orthorhombic CsTmCdTe3 [No. 63] by RPBE => cell volume 994.6 Å³, number of atoms in the cell 24, volume per atom 41.44 Å³
zinc-blende indium monoarsenide [No. 216] by PET-MAD-S 1.6 (machine-learned potential) => conventional cell volume 227.3 Å³, number of atoms in the cell 8
rhombohedral NaBiSe2 [No. 166] by r2SCAN => unit cell volume (hexagonal axes, 12 atoms) 322.9 Å³, volume per atom 26.91 Å³
tetragonal CsO4Br [No. 141] by PBEsol => volume of the unit cell 480.5 Å³, number of atoms in the cell 24
La17Sc6RuO36 [P1] by r2SCAN => conventional cell volume 981.0 Å³, number of atoms in the cell 60
orthorhombic Fe2Ga [No. 65] by r2SCAN => cell volume V (12 atoms) 150.2 Å³
monoclinic CSi7 [No. 6] by GFN1-xTB (tight binding) => volume of the unit cell (8 atoms) 151.4 Å³, volume per atom 18.92 Å³
triclinic InSe3 [No. 1] by r2SCAN+rVV10 => unit cell volume 238.6 Å³, number of atoms in the cell 8
TiAlN2 [P4/mmm] by PBEsol => conventional cell volume 35.70 Å³, number of formula units Z 1
Ga2Al3As4P [R3m] by PBEsol => cell volume V (hexagonal axes) 668.1 Å³, number of formula units Z 3, volume per atom 22.27 Å³
NbGa3 [I4/mmm] by r2SCAN => unit cell volume 125.4 Å³, number of atoms in the cell 8
irarsite (IrAsS) [No. 198] by r2SCAN => cell volume (12 atoms) 196.2 Å³